| Compound | Space group | Theory | Result |
|---|---|---|---|
| monoclinic SnGeS3 | P21/c, no. 14 | rev-vdW-DF2 | cell volume (Z = 4) 489.8 Å³ |
| hexagonal Zr3Si3N8 | P-6, no. 174 | DFT-LDA | unit cell volume (14 atoms) 185.7 Å³ |
| rhombohedral LaSrNO | R3m, no. 160 | DFT (PBEsol) | unit cell volume (hexagonal axes, Z = 3) 212.5 Å³ |
| cubic LaI | Fm-3m, no. 225 | r²SCAN+rVV10 | cell volume (Z = 4) 266.1 Å³ |
| CuAuAl2Te4 | I-42m | r²SCAN+rVV10 | volume of the unit cell 452.0 Å³; number of formula units Z 2 |
| gamma-CuTi | - | r2SCAN meta-GGA | cell volume V (Z = 2) 56.40 Å³ |
| trigonal Cd4Na2S5 | P3m1, no. 156 | r²SCANh | unit cell volume 262.6 Å³; number of formula units Z 1 |
| rock-salt ZrC | - | DFT (PBEsol) | conventional cell volume (8 atoms) 101.8 Å³ |
| monoclinic HfFe2Se4 | C2/m, no. 12 | r²SCAN+rVV10 | unit cell volume (14 atoms) 279.3 Å³ |
| cubic ZrCaO3 | - | rVV10 | cell volume V 71.35 Å³; number of formula units Z 1; volume per atom 14.27 Å³ |
| tetragonal Ga2Ru4ScHf5 | I4/mmm, no. 139 | r²SCAN+SOC | cell volume V (Z = 2) 413.0 Å³ |
| tetragonal InCo2Zr2 | P4/mbm, no. 127 | r2SCAN meta-GGA | cell volume V (Z = 2) 174.4 Å³ |
| hexagonal ZnNaP | P63/mmc, no. 194 | DFT (PBEsol) | unit cell volume (Z = 2) 118.2 Å³ |
| tetragonal PdNi3Ba2P8 | P-4m2, no. 115 | SevenNet-l3i5 (machine-learned potential) | cell volume V (Z = 1) 257.3 Å³ |
| rhombohedral Ge2TeSe | R3m, no. 160 | CHGNet 0.3.0 (machine-learned potential) | unit-cell volume (hexagonal axes) 616.2 Å³; number of formula units Z 6 |
| RhCu3 | Pmm2 | DFT (PBEsol) | volume of the conventional unit cell 48.17 Å³; number of atoms in the cell 4 |
| cubic perovskite FeLaO3 | - | DFT (PBE) | unit-cell volume 58.59 Å³; number of atoms in the cell 5 |
| Zn2V2O7 | P-31m | r²SCAN+rVV10 | volume of the unit cell (Z = 1) 153.7 Å³ |
| tetragonal VBO4 | I-4, no. 82 | r²SCAN+rVV10 | unit-cell volume (12 atoms) 159.0 Å³; volume per atom 13.25 Å³ |
| cubic WO3 | - | HSE06 hybrid DFT | unit-cell volume (Z = 1) 54.11 Å³ |
| orthorhombic Ga3As2Sb | Imm2, no. 44 | DFT (PBEsol) | unit-cell volume (12 atoms) 294.3 Å³ |
| orthorhombic ZnCdCa14O16 | Pmmm, no. 47 | r²SCAN+U | unit cell volume (32 atoms) 431.4 Å³ |
| Y4BeI5 | C2/m | r2SCAN meta-GGA | volume of the unit cell (20 atoms) 668.4 Å³ |
| NbRu2 | Fd-3m | r2SCAN meta-GGA | volume of the unit cell (Z = 8) 369.5 Å³ |